Compound & Space group & System & Method & Remark & Result \\
\hline
uranyl selenite (10$\bar{1}$) & P2$_{1}$/m & top layer Se (out of O$_{2}$Se), then 2 O, 2 O (out of O$_{2}$Se) and O, from the bulk band edges & HSE06 & - & surface electron affinity 3.94 eV \\
neptunium dodecaboride (001) & Fm$\bar{3}$m & film thickness 7.4 Å & LDA & - & net magnetic moment 0.21 μB per atom \\
Li$_{7}$PuO$_{6}$ & R3 & - & r2SCAN & - & site moments (Pu) 2.73 μB \\
Zr$_{3}$Cr$_{8}$Al & P1 & - & r2SCAN & - & states at the Fermi level per eV per atom of its element (Zr 4d) 0.77; states at the Fermi level per eV per atom of its element (Cr 3d) 0.56; states at the Fermi level per eV per atom of its element (Al 3p) 0.27 \\
brownmillerite-type Sr$_{2}$In$_{2}$O$_{5}$ & - & ε = +2% along [001], all other strain components zero & PBEsol & doubtful & mean electronic relative permittivity 4.349; long-wavelength refractive index (mean over directions) 2.085 \\
CaAlO(BO3) & Ccc2 & - & r2SCAN & signs depend on the cell's orientation & ions' part of the Pockels coefficient (r33) 0.54 pm/V; ions' part of the Pockels coefficient (r23) -0.50 pm/V; ions' part of the Pockels coefficient (r13) -0.25 pm/V; ions' part of the Pockels coefficient (r42) -0.34 pm/V; ions' part of the Pockels coefficient (r51) -0.13 pm/V \\
Tl$_{2}$Au$_{2}$P$_{2}$Se$_{6}$ & C2/m & electron transport & r²SCAN + SOC & The undoped crystal's own electrons and holes change the coefficient by 10 μV/K or more up to 10¹⁸ per cm³ at 900 K, and the second set's often at heavier doping and lower temperature too. Those values hang on the gap, and on giving electrons and holes the same relaxation time. r2SCAN usually makes a gap too narrow. HSE06 gives these bands a gap of 1.55 eV & highest power factor over relaxation time (with a coefficient of at least 100 microvolt per K, 300 K) 7.9 ×10¹⁰ W/(m K² s) \\
LiBe$_{3}$NOF$_{8}$ (10$\bar{1}$1) & R3 & - & r²SCAN+rVV10 & may be polar & surface energy 0.34 J/m² \\
Zr$_{2}$N$_{2}$Te & P6$_{3}$/mmc & at 5 GPa & revTPSS & - & volume 16.1 Å³ per atom \\
CuAlSeS & I2$_{1}$2$_{1}$2$_{1}$ & V$_{\mathrm{S}}$ defect, growth conditions most conducive to defect formation & r²SCAN with HSE06 band edges & - & formation energy with Fermi level at valence band top (charge +2) 1.11 eV; formation energy with Fermi level at valence band top (charge 0) 2.13 eV; formation energy with Fermi level at valence band top (charge -1) 4.06 eV; formation energy with Fermi level at valence band top (charge -2) 6.43 eV; formation energy with Fermi level at valence band top (charge -3) 9.92 eV \\
HfTiCN & R3m & - & r²SCAN+rVV10 & - & density 9.61 g/cm³; energy above competing phases 53 meV/atom; cohesive energy 7.58 eV/atom; states at Fermi level 0.30 per eV per atom \\
HfSn3S5Se3 & R3m & - & TASK & - & mean electron effective mass 0.43 electron masses \\
Sc$_{2}$CoRu & P4/mmm & - & r2SCAN & - & net magnetic moment 0.00 μB per atom \\
MoN & P63/mmc & neutral Mo vacancy, site 2a at 0 0 0, Mo-rich & r2SCAN & - & formation energy -0.56 eV \\
SnGeSb$_{4}$Se$_{8}$ & - & ultrathin sheet & vdW-DF3-opt2 & doubtful & ionization potential 5.72 eV \\
Au$_{5}$Al$_{4}$ & Immm & - & r2SCAN & - & elastic constant (C44) 40.2 GPa; elastic constant (C55) 15.6 GPa; elastic constant (C66) 48.1 GPa \\